First-principles data

Crystal  Space group  Method  Remark  Result
Mg2ZnS3  P-3m1  r²SCAN  -  conventional cell volume (6 atoms) 102.5 Å³
tetragonal ZrNb5Ir2  No. 115  PET-MAD-S 1.6 (machine-learned potential)  -  cell volume 139.8 Å³; number of formula units Z 1; volume per atom 17.47 Å³
orthorhombic Pd4Sn2BiSb  No. 22  PBEsol  -  unit cell volume (Z = 4) 657.1 Å³; volume per atom 20.53 Å³
hexagonal Mg3N2 (magnesium nitride)  No. 194  SevenNet-0 (machine-learned potential)  -  volume of the unit cell (10 atoms) 128.9 Å³
cubic PdGa  No. 221  r²SCAN  -  conventional cell volume (2 atoms) 29.15 Å³
NaLi2BeAlS4  Pc  r2SCANh  -  volume of the conventional unit cell 323.6 Å³; number of atoms in the cell 18
tetragonal CeIrSi3  No. 107  HSE12s  doubtful  unit cell volume (Z = 2) 176.2 Å³
hexagonal KCuTe  No. 194  r²SCAN  -  volume of the conventional unit cell (6 atoms) 172.0 Å³; volume per atom 28.66 Å³
tetragonal diplatinum silicide  -  MS1  -  unit cell volume (Z = 2) 90.94 Å³
orthorhombic AgAu4InSn2  No. 25  SG4  -  volume of the conventional unit cell (Z = 1) 155.2 Å³; volume per atom 19.40 Å³
orthorhombic Ca2LaGe4  No. 71  r²SCAN  -  volume of the conventional unit cell (14 atoms) 338.4 Å³
monoclinic Au (gold)  No. 12  PET-OMat-S (machine-learned potential)  -  cell volume V (6 atoms) 107.8 Å³
tetragonal ordered Al0.75Ga0.25N  No. 121  vdW-DF3-opt1  -  unit-cell volume 172.3 Å³; number of atoms in the cell 16; volume per atom 10.77 Å³
monoclinic TiMo2S6  No. 8  r2SCAN+rVV10  -  unit cell volume (18 atoms) 328.9 Å³
ScYSi2O7  C2  PBE  -  conventional cell volume 273.2 Å³; number of formula units Z 2
triclinic AgAuBr3  No. 2  r2SCAN+rVV10  -  volume of the conventional unit cell (Z = 2) 271.9 Å³